* hexagonal Hf2Fe3Pt [P63/mmc]: DFT-r2SCAN field gradient's asymmetry (Hf) 0.00, field gradient Vzz (Fe) -3.25 ×10²¹ V/m², field gradient's asymmetry (Fe) 0.56
* trigonal BaNiCuSi [P-3m1]: DFT-r2SCAN absorption of a small sphere in water (400 to 700 nm) 27 μm²/μm³, absorption of a small sphere in water (700 to 1350 nm) 5.8 μm²/μm³
* orthorhombic TiTa2O7 [Ima2]: DFT-HSE06 computed least direct gap 4.29 eV
* tetragonal NaLiO [P4/nmm]: DFT-r2SCAN energy above hull 8 meV/atom, cohesive energy 3.49 eV/atom, density 2.57 g/cm³
* monoclinic barium sulphite [Pm]: DFT-r2SCAN elastic constant (C46) 1.5 GPa
* hexagonal TiRe5N3 [P63mc]: DFT-r2SCAN volume 11.3 Å³/atom
* orthorhombic CaPdGa4 [Cmcm]: DFT-r2SCAN volume 18.4 Å³/atom
* orthorhombic scandium(III) molybdate: DFT-r2SCAN bulk over shear modulus 1.39, longitudinal sound speed 4.59 km/s, transverse sound speed 2.78 km/s, mean sound speed 3.07 km/s, Debye temperature 348 K, minimum lattice thermal conductivity 0.82 W/(m K)